DFT results

Q: What does self-consistent phonons (a learned potential corrected by r²SCAN+rVV10, on DFT's structure as the potential relaxed it when warm) give for Cl$_{12}$LiNa$_2$Pr$_3$ (P3, no. 143) (temperature: 300)?
A: The SCPH vibrational entropy S$_{vib}$ at 300 K (r2SCAN-corrected potential) is 625 J/(mol K) and the anharmonicity measure σ^A at 300 K without zero-point motion (SCPH, r2SCAN-corrected potential) is 0.47.

Q: What does self-consistent phonons (a learned potential corrected by r²SCAN, on DFT's structure as the potential relaxed it when warm) give for cubic perovskite cesium cadmium bromide (CsCdBr3) (temperature: 300)?
A: The SCPH vibrational entropy S$_{vib}$ at 300 K (r2SCAN-corrected potential) is 266.0 J/(mol K) and the onset temperature of phonon stability (SCPH, ML potential corrected to r²SCAN) is 30 K.

Task: estimate the self-consistent phonons (a learned potential corrected by r²SCAN, on DFT's structure as the potential relaxed it when warm) result for Ca$_2$F$_2$O (P$\bar{3}$m1, no. 164) (temperature: 300).
Answer: SCPH vibrational entropy S$_{vib}$ at 300 K (r2SCAN-corrected potential) 111.0 J/(mol K) and onset temperature of phonon stability (SCPH, ML potential corrected to r²SCAN) 0.0 K

Q: What does self-consistent phonons (a learned potential corrected by r²SCAN, on DFT's structure as the potential relaxed it when warm) give for Hf$_3$Pt$_3$Sb$_2$Zn (Imm2, no. 44) (temperature: 300)?
A: The SCPH vibrational entropy S$_{vib}$ at 300 K (r2SCAN-corrected potential) is 338.4 J/(mol K), the onset temperature of phonon stability (SCPH, ML potential corrected to r²SCAN) is 0.0 K and the anharmonicity measure σ^A at 300 K without zero-point motion (SCPH, r2SCAN-corrected potential) is 0.15.

Q: What does self-consistent phonons (a learned potential corrected by r²SCAN, on DFT's structure as the potential relaxed it when warm) give for GaGeLa (P3m1, no. 156) (temperature: 300)?
A: The SCPH vibrational entropy S$_{vib}$ at 300 K (r2SCAN-corrected potential) is 113.7 J/(mol K), the onset temperature of phonon stability (SCPH, ML potential corrected to r²SCAN) is 0.0 K and the anharmonicity measure σ^A at 300 K without zero-point motion (SCPH, r2SCAN-corrected potential) is 0.18.

Q: What does self-consistent phonons (a learned potential corrected by r²SCAN, on DFT's structure as the potential relaxed it when warm) give for Ba$_2$F$_2$O (P$\bar{3}$m1, no. 164) (temperature: 300)?
A: The SCPH vibrational entropy S$_{vib}$ at 300 K (r2SCAN-corrected potential) is 167.0 J/(mol K) and the onset temperature of phonon stability (SCPH, ML potential corrected to r²SCAN) is 0.0 K.

Task: estimate the self-consistent phonons (a learned potential corrected by r²SCAN, on DFT's structure as the potential relaxed it when warm) result for Na$_2$O$_9$ThTi$_3$ (P$\bar{3}$c1, no. 165) (temperature: 300).
Answer: SCPH vibrational entropy S$_{vib}$ at 300 K (r2SCAN-corrected potential) 306 J/(mol K), onset temperature of phonon stability (SCPH, ML potential corrected to r²SCAN) 0.0 K and anharmonicity measure σ^A at 300 K without zero-point motion (SCPH, r2SCAN-corrected potential) 0.27

Q: What does self-consistent phonons (a learned potential corrected by r²SCAN, on DFT's structure as the potential relaxed it when warm) give for LuOs3B2 (P6/mmm) (temperature: 300)?
A: The SCPH vibrational entropy S$_{vib}$ at 300 K (r2SCAN-corrected potential) is 182.4 J/(mol K) and the anharmonicity measure σ^A at 300 K without zero-point motion (SCPH, r2SCAN-corrected potential) is 0.23.